DFT results

RbS2Y in R-3m, no. 166, Y_i, in the growth regime where the defect forms most readily by r²SCAN+rVV10 with HSE06 band edges (remark: further charges may be stable) -> E_f(q = +3, E_F = E_VBM) -3.28 eV, E_f(q = +2, E_F = E_VBM) -1.07 eV, E_f(q = +1, E_F = E_VBM) 1.70 eV, E_f(q = 0, E_F = E_VBM) 4.47 eV, E_f(q = -1, E_F = E_VBM) 8.00 eV
RbHfNOF6 in P3m1 by HSE06 -> calculated electronic band gap 5.21 eV
In2Se4Te in I4/m, no. 87 by r²SCAN+SOC -> σ/τ at zero doping and T = 900 K 0.0011 ×10¹⁸ per Ω m s
Ag3CuF8Na3 in C2/m, no. 12 by r2SCAN -> electron density-of-states effective mass 8.1 m_0, conduction-band effective DOS at 300 K 5.7e+20 cm^-3, energy of the next same-spin conduction band above the lowest conduction band 0.81 eV, separation between E_c↑ and E_c↓ 0.47 eV, m_h 20 m_0, m*_DOS,h 8.9 m_0
Mg2SSe2Zn in Cmc21, no. 36 by r2SCAN -> per cent change in a-axis length for a unit-cell volume change of 1 per cent 0.31, relative change in lattice constant b (%) for a volume expansion of 1% 0.33, percentage change in lattice constant c for a volume change of 1% 0.35
orthorhombic Sr2PdO3(001) deposited on cubic CdS(110) by r²SCAN+rVV10 -> work of interfacial separation 0.72 J m⁻², d_min (film–substrate) 2.27 Å, dipole-induced potential shift at the interface -2.11 eV
CsGeS3Y in P21/m, no. 11 by r²SCAN+rVV10 -> Ge–S nearest-neighbor distance 2.30 Å, Y–S nearest-neighbor distance 2.70 Å, Cs–S nearest-neighbor distance 3.49 Å
Au2BiSb3 in R-3, no. 148 by r²SCAN+rVV10 -> real permittivity ε′ at 633 nm -6.4, ε_2 at 633 nm 34
AuPd2V in P4/mmm, no. 123 by PBEsol -> heat of formation -0.22 eV per atom
O6Sr2TiZr in Pm, no. 6 by AM05 -> average ε_∞ 3.410, orientationally averaged refractive index in the long-wavelength limit 1.847
Pt3NiCu4 in Amm2, neutral Pt-on-Cu antisite (next to 7 Cu and 5 Pt), 32-atom cell by r2SCAN -> DOS within ~0.4 eV of E_F 0.765 states/eV per atom, near-E_F spin polarization -29.15 %, net spin magnetization integrated over the cell 3.799 μB, highest spin moment of any atom 0.755 μB
glassy 55In2O3-45SiO2 (mol%) by r²SCAN+rVV10 (remark: a learned potential made the glass; this method failed its lab check; its conductivities tend to be low) -> Allen-Feldman thermal conductivity at 300 K 0.649 W/mK, thermal diffusivity a (T = 300 K) 0.285 mm²/s
Cl4MnSr in I41/amd, no. 141 by r²SCAN+U+rVV10 -> m_e* (∥ ab) 1.8 m_0, electron effective mass along [001] 1.2 m_0
Mg4O9Sb2 in P-1, no. 2 by r²SCAN shifted to the HSE06 gap -> direct absorption onset at α = 1 μm⁻¹ 4.46 eV, calculated excess of the optical onset over the energy gap 0.24 eV, direct absorption onset at α = 10 μm⁻¹ 5.80 eV, absorption coefficient at 589 nm from direct transitions 0.00 per μm, limiting efficiency of a 0.5-micrometre-thick solar cell based on the direct absorption spectrum 0.0 %
O6ScY3 in R-3, no. 148, Mg_Sc, 3a (0, 0, 0) by r²SCAN with HSE06 band edges -> charge-state transition level (0/-1) referenced to the VBM 1.05 eV, charge-state transition level (0/-1) under the CBM 5.16 eV
AlIn2Pd9 in Immm, no. 71, (001) in-plane biaxial strain of +2.4%, no out-of-plane cell relaxation by r2SCAN (remark: without LO-TO splitting) -> highest Γ-point phonon frequency 223 1/cm
O6Sn3W in P21/m, no. 11 by r2SCAN -> bulk modulus K 33 GPa
TlYMgCl6 in P-31c by r²SCAN+rVV10 -> energy above the hull (EAH) 34 meV per atom, cohesive energy (E_coh) 4.03 eV per atom, ρ 3.35 g/cm³, ΔH_f (incl. SOC) -2.185 eV per atom
BrH2RbS in Pmma, no. 51 by r²SCAN+rVV10 -> electric field gradient (EFG) V_zz at rubidium nuclei 4.15 ×10²¹ V/m², η_Q(Rb) 0.12, abs(C_Q) for Rb 13.4 MHz, highest Rb NQR frequency 6.71 MHz, electric field gradient (EFG) V_zz at hydrogen nuclei 1.87 ×10²¹ V/m², η_Q(H) 0.15
Cu2GeO5 in R-3m, no. 166 by r2SCAN -> ρ 5.00 g/cm³, ΔE vs. competing phases 201 meV per atom, cohesive energy (E_coh) 4.11 eV per atom
Ba6NPt2 in P21/c, no. 14 by r2SCAN -> mean Bader effective charge Q_B of Ba 0.96 e, mean Bader effective charge Q_B of Pt -1.97 e, mean Bader effective charge Q_B of N -1.83 e
CMoNTa in Imm2, no. 44 by LDA+SOC -> calculated electronic band gap 0.00 eV
InNi2Pt3 in P4/mmm, no. 123 by r2SCAN -> magnetization M 0.37 μB/atom
NiRh2Sc6 in Fmmm, no. 69 by r2SCAN -> product of resistivity and electron mean free path along the least favourable axis 20.4 ×10⁻¹⁶ Ω m², degree of spin polarization of the current -8 %